Computed values

## indium(II) selenide (InSe) [R3m], nanosheet, 2 layers
PBE+D3(BJ) results
cleavage energy: 0.3 J/m2